Na2PaSnTe4 [No. 10]
functional: r²SCAN+rVV10
magnetic moment: 1.00 μB per formula unit

PbCaFeTaO6 [No. 216]
functional: AM05+U
remark: another spin order may be lower
magnetic moment: 4.99 μB per formula unit